Simulation summary

Formula & Space group & Case & Functional & Remark & Result \\
\hline
Sr2ScGaS5 & Cmc21 & Ga vacancy & r2SCAN with HSE06 band edges & - & (3+/2+) defect level above the top of the valence band 0.23 eV; (3+/2+) defect level below the bottom of the conduction band 2.71 eV; (2+/+) defect level above the top of the valence band 0.36 eV; (2+/+) defect level below the bottom of the conduction band 2.57 eV; (+/−) defect level above the top of the valence band 1.25 eV; (+/−) defect level below the bottom of the conduction band 1.68 eV \\
Zn2SnO4 (zinc orthostannate) & Cmmm & O vacancy, on the 4j site with fractional coordinates 0, 0.28, 0.5 & DD-RSH-CAM & further charges may be stable & (2+/0) defect level above the top of the valence band 2.84 eV; (2+/0) defect level below the bottom of the conduction band 0.87 eV \\
Ca3Al2Si3O12 garnet & - & Mn substitutional on Al & r2SCAN with HSE06 band edges & - & (+/0) defect level above the top of the valence band 2.82 eV; (+/0) defect level below the bottom of the conduction band 4.25 eV; (0/−) defect level above the top of the valence band 3.99 eV; (0/−) defect level below the bottom of the conduction band 3.08 eV \\
Cu2Al2Te3Se & C2 & Se vacancy & DD-RSH-CAM & - & (2+/0) defect level above the top of the valence band 0.32 eV; (2+/0) defect level below the bottom of the conduction band 2.16 eV; (0/−) defect level above the top of the valence band 1.39 eV; (0/−) defect level below the bottom of the conduction band 1.10 eV; (−/2−) defect level above the top of the valence band 1.79 eV; (−/2−) defect level below the bottom of the conduction band 0.70 eV \\
NaBS2O8 & P2/c & O vacancy, Wyckoff position 4g (0.33, 0.34, 0.81) & DD-RSH-CAM & further charges may be stable & (2+/0) defect level above the top of the valence band 4.47 eV; (2+/0) defect level below the bottom of the conduction band 7.30 eV \\
forsterite (Mg2SiO4) & Pnma & O vacancy, site 8d at 0.16 0.53 0.28 & r2SCAN with HSE06 band edges & further charges may be stable & (2+/+) defect level above the top of the valence band 3.23 eV; (2+/+) defect level below the bottom of the conduction band 3.46 eV; (+/0) defect level above the top of the valence band 3.28 eV; (+/0) defect level below the bottom of the conduction band 3.42 eV \\
LiCa7Ge3H3 & Pnma & Mg substitutional on Li & r2SCAN with HSE06 band edges & - & (+/0) defect level above the top of the valence band 1.23 eV; (+/0) defect level below the bottom of the conduction band 0.01 eV \\
Ag2CdSiTe2Se2 & C2 & F substitutional on Te & r2SCAN+rVV10 with HSE06 band edges & - & (+/0) defect level above the top of the valence band 1.31 eV; (+/0) defect level below the bottom of the conduction band 0.01 eV \\
Sc4C3 (scandium carbide) & I-43d & Co substitutional on Sc & r2SCAN with HSE06 band edges & further charges may be stable & (0/−) defect level above the top of the valence band 0.09 eV; (0/−) defect level below the bottom of the conduction band 0.92 eV; (−/2−) defect level above the top of the valence band 0.37 eV; (−/2−) defect level below the bottom of the conduction band 0.64 eV \\
SrVO2(SeO3)F & Pbca & S on F's site & hybrid DFT (HSE06) & further charges may be stable & (3+/2+) defect level above the top of the valence band 1.32 eV; (3+/2+) defect level below the bottom of the conduction band 3.17 eV; (2+/+) defect level above the top of the valence band 2.45 eV; (2+/+) defect level below the bottom of the conduction band 2.03 eV; (+/−) defect level above the top of the valence band 2.51 eV; (+/−) defect level below the bottom of the conduction band 1.97 eV \\
C (carbon) & Fd-3m & pair made of a substitutional S impurity and a substitutional S impurity & DFT (r2SCAN) & - & (2+/+) defect level above the top of the valence band 2.15 eV; (+/0) defect level above the top of the valence band 2.58 eV; (0/−) defect level above the top of the valence band 3.50 eV; (−/2−) defect level above the top of the valence band 4.41 eV \\
MgZnO2 & Pmc21 & Mg vacancy & r2SCAN with HSE06 band edges & - & (−/2−) defect level above the top of the valence band 2.27 eV; (−/2−) defect level below the bottom of the conduction band 1.58 eV \\